Calculated properties

YPtSb(110) (F-43m)/CuInSe2(110) (I-42d) stack by r2SCAN+rVV10 → interfacial work of separation 1.19 J/m2, shortest interatomic distance across the interface 2.56 Å, interface dipole barrier -0.971 eV
Fd-3m LaMg2(100) on I-42m Cu2ZnSiTe4(001) by r2SCAN+rVV10 (remark: this method failed a lab check: work of separation) → interfacial work of separation 1.97 J/m2